Formula & Space group & System & Method & Remark & Result \\
\hline
Sr4NaB3N6 & Im-3m & - & r2SCAN & - & mean longitudinal polar phonon 48 meV \\
YHfAg4 & P4/mmm & - & r2SCAN & - & states at the Fermi level per eV per atom of its element (Y 4d) 0.39; states at the Fermi level per eV per atom of its element (Hf 5d) 0.78; states at the Fermi level per eV per atom of its element (Ag 4d) 0.029 \\
ordered Y3Sn0.5Si0.5C & Fm-3m & - & WC & - & energy of formation -0.64 eV per atom \\
La2MgGeO6 & R-3 & +3% axial strain in the [11-20] direction & PBEsol & - & lowest optical phonon at the zone centre (negative if imaginary) 41.60 cm⁻¹; mean electronic relative permittivity 4.782; long-wavelength refractive index (mean over directions) 2.187 \\
Co3Se8 & R-3 & - & r2SCAN + spin-orbit coupling & - & spin magnetisation 0.06 T \\
Mg2Cu2Zn & Immm & - & r2SCAN & - & states at the Fermi level 0.34 per eV per atom \\
SnGe4SSe4 & R3m & - & r2SCAN & doubtful: it relaxed to a cell whose proportions differ from the given one's by over 8% & energy of formation -0.22 eV per atom \\
SnFrBr3 & Pm-3m & - & HSE06 & - & computed band gap 0.72 eV \\
AgSbTe2 & P-3m1 & V_{Te}^{0} center (next to 3 Ag and 3 Sb), periodic cell with 36 atoms & r2SCAN & - & density of states within about 0.4 eV of the Fermi level 0.381 states/eV per atom \\
amorphous Ge28Se37Te35 & - & - & r2SCAN & a learned potential made the glass & static dielectric constant 14.0 \\
HgxMg1−xS (x = 0.25)–Zn0.4375Cd0.5625S0.75Te0.25 heterointerface (substrate: Zn0.4375Cd0.5625S0.75Te0.25(110)) & - & - & HSE06 + spin-orbit coupling & - & electron barrier from the first layer into the second -0.0773 eV; hole barrier from the first layer into the second -0.947 eV; computed first layer's gap 2.72 eV; computed second layer's gap 1.70 eV \\
GdTl & P4/mmm & (001) surface, ending in Tl over Gd & r2SCAN & - & work function 3.95 eV \\